DFT results

At the r2SCAN meta-GGA level, Ca₂NH in Fd3̄m, no. 227 shows a mean Bader basin volume V_Bader of Ca of 13.9 Å3, a mean Bader basin volume V_Bader of N of 20.2 Å3 and a mean Bader basin volume V_Bader of H of 15.8 Å3.